Computed values

r2SCAN+U+rVV10 run on RbTiCl4 (C2/c) finished: formation enthalpy = -2.01 eV/atom
r2SCAN+rVV10 run on amorphous C61B24N15 at 3.048 g/cm³ (remark: a learned potential made the glass; the glass is under strong stress; this method failed its lab check; its conductivities tend to be low) finished: 100 K thermal conductivity by the Allen-Feldman (AF) method = 0.452 W/m-K, 150 K thermal conductivity by the Allen-Feldman (AF) method = 0.887 W/m-K, 200 K thermal conductivity by the Allen-Feldman (AF) method = 1.34 W/m-K, 250 K thermal conductivity by the Allen-Feldman (AF) method = 1.76 W/m-K, 400 K thermal conductivity by the Allen-Feldman (AF) method = 2.64 W/m-K, 500 K thermal conductivity by the Allen-Feldman (AF) method = 2.99 W/m-K
DFT-r2SCAN run on CuBS2 (I-42d, no. 122) (remark: signs depend on the cell's orientation) finished: Pockels tensor component r41 = -0.76 pm/V, Pockels tensor component r63 = -0.34 pm/V
DFT-PBEsol run on Rb3HCl2 (P-3m1, no. 164) finished: formation enthalpy = -1.38 eV/atom
optB88-vdW run on HfFe4Zr (F-43m, no. 216) finished: DOS near EF (about ±0.2 eV) = 0.733 states/eV per atom, spin polarisation near the Fermi level = -6.12 %, maximum atom-resolved spin moment = 1.850 Bohr magnetons
r2SCAN+U run on SrMn(BO3)2 (R-3, no. 148) finished: bulk modulus K = 125 GPa
r2SCAN+rVV10 run on Cs2PtBr2Cl4 (I4/mmm, no. 139) finished: me* in the ab plane = 0.91 m0, electron effective mass along c = 0.47 m0
DFT-r2SCAN run on beta-thorium disilicide, (20-21) facet finished: work function φ = 3.90 eV
DFT-r2SCAN run on largely disordered Ta3Be on an a-HfO2 substrate, with 2 interfacial O atoms per nm² (remark: a learned potential made the glass; this method failed its lab check) finished: WF_eff = 3.702 eV
r2SCAN, intrinsic part, bands filled at 300 K run on Ta2SbAs (P-6m2) finished: r2SCAN spin Hall conductivity with spin polarization parallel to the spin current = 64 ħ/e S/cm, r2SCAN SHC = -289 ħ/e S/cm
r2SCAN+rVV10 run on AgAlGeSe4 (I-4) finished: root-mean-square displacement of silver along the c axis at 298 K = 0.156 angstrom, rms displacement of Ag perpendicular to c at 298 K = 0.151 angstrom, root-mean-square displacement of aluminum along the c axis at 298 K = 0.108 angstrom, rms displacement of Al perpendicular to c at 298 K = 0.117 angstrom, root-mean-square displacement of germanium along the c axis at 298 K = 0.103 angstrom, rms displacement of Ge perpendicular to c at 298 K = 0.101 angstrom
DFT-HSE06 run on Na4Tb3PuS8 (R-3m, no. 166) (remark: 4f levels left out) finished: calculated band gap = 2.66 eV
DFT-PBEsol run on Cs2KZrOBr5 (I4mm, no. 107) finished: formation enthalpy = -1.98 eV/atom
r2SCAN+rVV10 run on NiCoS4 (C2/m) finished: monolayer work function = 6.20 eV, M_tot (monolayer) = 0.36 μB per formula unit, out-of-plane distance between a layer's outermost nuclei = 2.51 angstrom, bulk interlayer spacing = 4.70 angstrom, distance of closest approach between atoms of different layers = 3.09 angstrom
r2SCAN+rVV10 run on Ba2Rh3AgBi4 (P-4m2, no. 115) finished: real dielectric function ε1(633 nm) = -3.1, imaginary permittivity ε″ at 633 nm = 9.0
LAK run on low cristobalite (silicon dioxide), neutral missing Si atom, 24-atom supercell finished: threshold energy for strong absorption (10 per micrometer) = 1.803 eV, reflectance at 589 nm = 13.03 %, index of refraction at 589 nm = 1.687, extinction coefficient at 589 nm = 0.734, index of refraction at 193 nm = 1.476, extinction coefficient at 193 nm = 0.024
r2SCAN with HSE06 band edges run on brownmillerite Sr2In2O5 (Ima2), Sr vacancy, in the growth that favours it most (remark: further charges may be stable) finished: formation energy with the Fermi level at midgap = 2.34 eV
r2SCAN+rVV10 with HSE06 band edges run on tetragonal InGaP2(112) [zincblende (110)]/orthorhombic LaInO3(100) heterostructure finished: valence band offset (film relative to the substrate) = 2.46 eV, conduction band offset (film relative to the substrate) = -0.106 eV
DFT-r2SCAN run on ThSiO4 (I41/amd) finished: average phonon frequency of the Th atoms = 134 cm^-1, average phonon frequency of the Si atoms = 584 cm^-1, average phonon frequency of the O atoms = 463 cm^-1
r2SCAN+U+rVV10 run on CuCdVO4 (Cmcm, no. 63), (010) facet finished: surface ionization potential = 6.23 eV
HSE06 + SOC run on Zn0.5Mg0.5S0.5Te0.5/Zn0.0625Mg0.9375S0.1875Se0.8125 heterojunction on a (001) InP substrate finished: conduction band offset (second layer relative to the first layer) = -0.115 eV, valence band offset (first layer relative to the second layer) = 1.109 eV, calculated band gap Eg of the first layer = 2.483 eV, calculated band gap Eg of the second layer = 3.477 eV
r2SCAN+rVV10 run on AuIn2Te (Pmn21, no. 31) finished: C_abs/V of a small sphere in water (400–700 nm) = 14 μm²/μm³, C_abs/V of a small sphere in water (700–1350 nm) = 4.5 μm²/μm³
r2SCAN+rVV10 run on (NO)(BrF4) (I4cm, no. 108) finished: cell volume per atom = 14.3 A^3/atom
r2SCAN + SOC run on cubic barium disilicide finished: valence-band spin splitting = 18 meV, SOC-induced conduction-band spin splitting = 6 meV
r2SCAN+rVV10 run on tetragonal CoSn2(101) on a trigonal CaSb2O6(10-12) substrate (remark: this method failed a lab check: work of separation) finished: work of separation per unit area = 1.11 J m⁻²
DFT-r2SCAN run on YAgGa2 (Pnma, no. 62) finished: mean Bader basin volume V_Bader of Y = 16.1 Å3, mean Bader basin volume V_Bader of Ag = 21.6 Å3, mean Bader basin volume V_Bader of Ga = 19.4 Å3
r2SCAN with HSE06 band edges run on BaIn2O4 (P21/m), interstitial H finished: (+1/-1) charge transition level above the VBM = 3.50 eV, (+1/-1) charge transition level below the CBM = 0.20 eV
DFT-r2SCAN run on Ca2Al2O5 (Ima2) finished: hole mass parallel to the c-axis = 0.68 m0, hole effective mass along the b axis = 1.4 m0
DFT-PBEsol run on InGaSb2 (Pmm2, no. 25) finished: a-axis lattice constant = 5.626 angstrom, lattice constant b = 5.652 angstrom, c lattice constant = 3.138 angstrom, D_calc = 7.123 g cm⁻³, mean distance to the closest neighbouring atom = 2.943 angstrom
r2SCAN+rVV10 run on Dy4Te3S4 (C2/m, no. 12) (remark: 4f levels left out) finished: E above hull = 0.0 meV per atom, D_calc = 6.43 g cm⁻³, SOC-corrected formation energy = -1.989 eV/atom
DFT-r2SCAN run on Sr2WN3 (P-1, no. 2), T = 300 K finished: lattice thermal conductivity along the a axis = 2.8 W/m-K, κL along b = 3.4 W/m-K, lattice thermal conductivity along the c axis = 3.5 W/m-K
DFT-HSE06 run on Li8TiO6 (P63cm, no. 185) finished: calculated lowest direct bandgap = 6.01 eV